DFT results

compound, symmetry, theory, result
MnSn2B2O6, C2/m, r²SCAN+U+rVV10, size of the spin moment per manganese atom with spin-orbit interaction included 4.25 μ_B
Pu2CsCl11, Ibam, r²SCAN+U, size of the spin moment per plutonium atom with spin-orbit interaction included 3.05 μ_B
MnRb2Po2S6, P6_3/mcm, r²SCAN+rVV10, size of the spin moment per manganese atom with spin-orbit interaction included 4.39 μ_B; spin contribution to the total magnetic moment with SOC 4.98 μB per formula unit
CuPtWO6, Pc, r2SCAN, size of the spin moment per copper atom with spin-orbit interaction included 0.66 μ_B
Rh9CrW2, P4/mmm, r2SCAN, size of the spin moment per chromium atom with spin-orbit interaction included 3.00 μ_B; spin contribution to the total magnetic moment with SOC 2.49 μB per formula unit
NpAgBr5, C2/c, r²SCAN+rVV10, size of the spin moment per neptunium atom with spin-orbit interaction included 2.82 μ_B
MoYb2Ba3O9, P-3m1, r2SCAN, size of the spin moment per ytterbium atom with spin-orbit interaction included 0.86 μ_B
PtNiO2, R-3m, r²SCAN+U, size of the spin moment per nickel atom with spin-orbit interaction included 1.40 μ_B; size of the spin moment per platinum atom with spin-orbit interaction included 0.20 μ_B; spin contribution to the total magnetic moment with SOC 1.04 μB per formula unit